{"formula": "In3AlAs2Sb2", "sg": "P-4m2", "xc": "PBEsol", "unit cell volume [Å³]": 236.5, "number of atoms in the cell": 8}
{"formula": "ZnIn4ON4", "sg": "Cmc21", "xc": "r²SCAN+rVV10", "unit cell volume (Z = 4) [Å³]": 588.8}
{"formula": "HfCl4", "sg": "P2/c", "xc": "PBE+D3(BJ)", "unit cell volume (10 atoms) [Å³]": 269.8, "volume per atom [Å³]": 26.98}
{"formula": "PbSi7C8", "sg": "R3m", "xc": "PBEsol", "unit cell volume (hexagonal axes) [Å³]": 537.5, "number of atoms in the cell": 48}